Computed values

Q: What does r2SCAN+rVV10 give for In4AsP3 in Amm2, orthorhombic?
A: The calculated band gap is 0.8 eV.

Q: What does r2SCAN give for La2Pt9Al in Cmmm, orthorhombic?
A: The shear modulus is 68.2 GPa, the Young's modulus is 182 GPa, the Poisson ratio is 0.33, the density is 15.4 g/cm³, the hydrostatic bulk modulus is 183 GPa and the universal anisotropy index is 0.26.